First-principles data

We ran r2SCAN on CsMgInF6 (space group Imma) and found that its formation enthalpy is -3.25 eV atom⁻¹.